Compound  Space group  Case  experimental value  Theory  Result
BeSiN2  P41212  -  -  DFT-r2SCAN  lattice thermal conductivity along the most conductive direction at 300 K (BTE, r2SCAN) 146.16 W/(m·K)
AcAs  Fm-3m  -  -  DFT-r2SCAN  lattice thermal conductivity along the most conductive direction at 300 K (BTE, r2SCAN) 10.10 W/(m·K); r2SCAN isotope effect P = (κ_pure − κ_nat)/κ_nat on the lattice thermal conductivity at 300 K 0 %
quartz-type AlAsO4  -  -  -  r2SCAN+rVV10  lattice thermal conductivity along the most conductive direction at 300 K (BTE, r2SCAN) 8.06 W/(m·K); κL enhancement of the isotopically pure crystal over natural abundance at 300 K in r2SCAN with van der Waals interactions 0.04 %
aluminum antimonide AlSb  P63mc  temperature: 300  AlSb (F-43m): thermal conductivity = 60 W/(m K) (298 K, undoped)  r2SCAN+rVV10  lattice thermal conductivity along the most conductive direction at 300 K (BTE, r2SCAN) 46.47 W/(m·K); average lattice thermal conductivity κL at 300 K without isotope scattering (Boltzmann transport equation, r2SCAN) 46.00 W/(m·K); fractional four-phonon contribution to the inverse lifetime of heat-carrying phonons at 300 K from Boltzmann transport theory at the r2SCAN level 20.8 %; phonon mean-free-path at a normalised accumulated thermal conductivity of 0.5 at 300 K (Peierls–Boltzmann equation, r²SCAN) 331.7 nm; lattice thermal conductivity κa at 300 K from r2SCAN BTE calculations 46.47 W/(m·K); κph(300 K) parallel to b from the Peierls–Boltzmann equation at the r²SCAN level 46.47 W/(m·K)
ordered LiMg0.5Cd0.5P  P-4m2  -  -  DFT-r2SCAN  lattice thermal conductivity along the most conductive direction at 300 K (BTE, r2SCAN) 4.05 W/(m·K)
norbergite-type Al3BO6  -  temperature: 300, grain: 20  -  DFT-r2SCAN  lattice thermal conductivity along the most conductive direction at 300 K (BTE, r2SCAN) 18.11 W/(m·K); average lattice thermal conductivity κL at 300 K without isotope scattering (Boltzmann transport equation, r2SCAN) 15.23 W/(m·K); fractional four-phonon contribution to the inverse lifetime of heat-carrying phonons at 300 K from Boltzmann transport theory at the r2SCAN level 3.2 %; phonon mean-free-path at a normalised accumulated thermal conductivity of 0.5 at 300 K (Peierls–Boltzmann equation, r²SCAN) 38.8 nm; lattice thermal conductivity κa at 300 K from r2SCAN BTE calculations 18.11 W/(m·K); κph(300 K) parallel to b from the Peierls–Boltzmann equation at the r²SCAN level 12.78 W/(m·K)
magnesium phosphide MgP2  Pna21  -  -  DFT-r2SCAN  lattice thermal conductivity along the most conductive direction at 300 K (BTE, r2SCAN) 14.98 W/(m·K)